* AgCuGa4 in P4/mmm: MACE-MPA-0 (machine-learned potential) volume of the conventional unit cell (6 atoms) 110.2 Å³
* HfZr3O8 in I-42m: PBE volume of the conventional unit cell 275.2 Å³, number of atoms in the cell 24, volume per atom 11.47 Å³
* CdV₂As₂O₁₀ in Fdd2: PBE+U volume of the conventional unit cell (120 atoms) 1494 Å³
* GaAl₂BSb₄ in Pm: HSE06 volume of the conventional unit cell (Z = 1) 208.4 Å³
* Al₂InGa₅As₇Sb in Pm: r2SCAN volume of the conventional unit cell 387.9 Å³, number of atoms in the cell 16
* W4Nb in P-1: BEEF-vdW volume of the conventional unit cell 82.58 Å³, number of atoms in the cell 5
* fcc Cu: PET-OMat-S (machine-learned potential) volume of the conventional unit cell 47.13 Å³, number of atoms in the cell 4
* BeZn₅Te₆ in P3m1: HSE06 volume of the conventional unit cell 334.4 Å³, number of formula units Z 1
* Na₂PuCuSb₂ in Pmc2₁: r²SCAN+rVV10 volume of the conventional unit cell (Z = 2) 299.2 Å³, volume per atom 24.93 Å³
* YPt₂Ge₂ in P4/nmm: PBEsol volume of the conventional unit cell (10 atoms) 181.3 Å³, volume per atom 18.13 Å³
* In₆Te₂Se₃S in Cm: PBE+D3(BJ) volume of the conventional unit cell 737.8 Å³, number of formula units Z 2
* Sr(OH)Br in C2/m: r2SCAN volume of the conventional unit cell (Z = 4) 332.3 Å³
* Rb₄Sc₁₄Se₁₄S₇ in R3: r2SCAN volume of the conventional unit cell (hexagonal axes) 3003 Å³, number of atoms in the cell 117
* TaNb₂C₂ in R3̄m: MACE-MPA-0 (machine-learned potential) volume of the conventional unit cell (hexagonal axes) 192.5 Å³, number of formula units Z 3
* WSF4 in Pca21: r²SCAN+U+rVV10 volume of the conventional unit cell (Z = 8) 829.4 Å³
* LuSi₂NbO₈ in I4̄: PET-OMat-S+D3(BJ) (machine-learned potential) volume of the conventional unit cell (24 atoms) 236.2 Å³
* B2 PdAl in Pm-3m: PBE volume of the conventional unit cell 29.12 Å³, number of formula units Z 1
* mullite-type BiMn₂O₅: BEEF-vdW volume of the conventional unit cell 385.6 Å³, number of formula units Z 4
* SrPdGa₂Si in C2: PBEsol volume of the conventional unit cell 189.1 Å³, number of formula units Z 2
* SnSiGe₂ in R3m: revTPSS volume of the conventional unit cell (hexagonal axes) 300.9 Å³, number of formula units Z 3
* B2 ScAl in Pm-3m: RPBE volume of the conventional unit cell 39.44 Å³, number of formula units Z 1
* LaMg₂GaO₅ in P1̄: r2SCAN volume of the conventional unit cell (72 atoms) 797.0 Å³, volume per atom 11.07 Å³
* In₃PAs₂ in P3m1: PBEsol volume of the conventional unit cell 165.7 Å³, number of atoms in the cell 6
* Heusler Ni2MgIn in Fm-3m: PBEsol volume of the conventional unit cell 226.7 Å³, number of formula units Z 4
* Mn₃Co₃Pt₂Ni₂ in P4mm: PBEsol volume of the conventional unit cell (Z = 1) 117.7 Å³
* In₄Ge(PF₆)₄BrF in P1: r2SCAN volume of the conventional unit cell 600.2 Å³, number of atoms in the cell 35, volume per atom 17.15 Å³
* Cu₂SiO₃ in Cmc2₁: SevenNet-0 (machine-learned potential) (remark: doubtful) volume of the conventional unit cell (Z = 4) 329.5 Å³
* LiMnH₂ in P4/mmm: r2SCAN volume of the conventional unit cell 30.96 Å³, number of atoms in the cell 4
* Ti2Mn3Al in P63/mmc: r2SCAN volume of the conventional unit cell (Z = 2) 175.7 Å³
* NbSi₇C₈ in P3m1: PET-MAD-S 1.6 (machine-learned potential) volume of the conventional unit cell (16 atoms) 173.2 Å³
* Hf₆N in P3̄1m: r2SCAN volume of the conventional unit cell (7 atoms) 137.5 Å³
* In2GaAlAs4 in Amm2: PBEsol volume of the conventional unit cell 406.0 Å³, number of atoms in the cell 16